DFT results

Cs₅SiP₃ (Pnma, No. 62); r²SCAN+rVV10; 11 component of the elastic stiffness tensor in Voigt notation: 39.0 GPa; 12 component of the elastic stiffness tensor in Voigt notation: 16.4 GPa; 13 component of the elastic stiffness tensor in Voigt notation: 9.2 GPa; 22 component of the elastic stiffness tensor in Voigt notation: 33.3 GPa; 23 component of the elastic stiffness tensor in Voigt notation: 12.0 GPa; 33 component of the elastic stiffness tensor in Voigt notation: 26.7 GPa
Lu₂TaNbO₈ (P2, No. 3); SevenNet-l3i5 (machine-learned potential); mean atomic volume: 12.1 Å³/atom
orthorhombic URe₂; r2SCAN meta-GGA; U atomic magnetic moment μ(U): 1.63 μ_B
BaSnBr6 (C2/m); r²SCAN+rVV10; energy above the convex hull: 60 meV/atom; cohesive energy: 3.19 eV atom⁻¹; calculated density: 4.65 g/cm³; formation energy with SOC: -1.360 eV atom⁻¹
C₁₀H₁₆O₅ (P1, No. 1); r²SCAN+rVV10; mean Bader basin volume V_Bader of C: 7.1 Å3; mean Bader basin volume V_Bader of H: 6.4 Å3; mean Bader basin volume V_Bader of O: 14.1 Å3
Y3Mg3PdCuZn (P-6); r2SCAN meta-GGA; 400–700 nm absorption cross section per volume of a sphere in water in the small-particle limit: 24 μm²/μm³; 700–1350 nm absorption cross section per volume of a sphere in water in the small-particle limit: 5.4 μm²/μm³
Zr₂Pd₃Ga₄ (Cmce, No. 64); r2SCAN meta-GGA; average QTAIM charge of Zr: 1.47 e; average QTAIM charge of Pd: -0.93 e; average QTAIM charge of Ga: -0.04 e
Ca2AlNbO6 (P21/c); r2SCAN meta-GGA; centre wavenumber of the strongest Raman band: 831 1/cm; strongest Raman peak area as % of total spectral area: 46; scattering efficiency of the strongest Raman-active phonon: 260 ×10⁻⁹ per cm per sr; total Raman efficiency S_tot: 570 ×10⁻⁹ per cm per sr; average electronic permittivity εel: 4.24